Calculations on Nb2TiMo (space group No. 35) with MACE-MPA-0 (machine-learned potential) yield a unit-cell volume of 138.3 Å³ and a number of formula units Z of 2.
With r2SCAN, we obtain for Sc2Ag3 (space group I4/mmm) a volume of the conventional unit cell of 191.4 Å³ and a number of formula units Z of 2.
Calculations on CoCu (space group No. 166) with PET-OMat-S (machine-learned potential) yield a unit cell volume (hexagonal axes) of 67.86 Å³ and a number of formula units Z of 3.
Calculations on Ta3Ni (space group No. 223) with vdW-DF-cx yield a cell volume (8 atoms) of 128.6 Å³.
With r2SCAN, we obtain for CaO a conventional cell volume (8 atoms) of 110.2 Å³.
Calculations on Ba6RuOsN6O (space group No. 146) with PBEsol yield a unit cell volume (hexagonal axes, 45 atoms) of 935.0 Å³.
With OFR2, we obtain for Hf2CS MAX phase (space group No. 194) a volume of the conventional unit cell (8 atoms) of 116.8 Å³.
Calculations on MgGeO3 ilmenite with r2SCAN yield a volume of the unit cell (hexagonal axes, Z = 6) of 291.0 Å³ and a volume per atom of 9.700 Å³.
Calculations on Ag3Sn6As (space group No. 11) with r2SCAN yield a unit cell volume (80 atoms) of 2333 Å³.
With PBEsol, we obtain for orthorhombic MgSiN2 (space group No. 33) a volume of the unit cell (16 atoms) of 170.5 Å³.
Calculations on TiPt2NiSi4 (space group No. 6) with PBE yield a unit cell volume (8 atoms) of 118.4 Å³.
Calculations on CSi7 (space group Amm2) with r2SCAN yield a cell volume V (Z = 2) of 278.7 Å³ and a volume per atom of 17.42 Å³.
With PBE+U, we obtain for Nb2O5 (space group No. 12) a cell volume V of 252.8 Å³ and a number of atoms in the cell of 14.
Calculations on HfZr4Cu (space group P4/mmm) with SOGGA yield a unit cell volume of 121.2 Å³ and a number of atoms in the cell of 6.
Calculations on RaZrO3 (space group Pm-3m) with r2SCAN yield a unit cell volume (5 atoms) of 76.50 Å³.
Calculations on Ag2PdCl5 (space group No. 2) with r2SCAN yield a unit cell volume (Z = 2) of 376.3 Å³.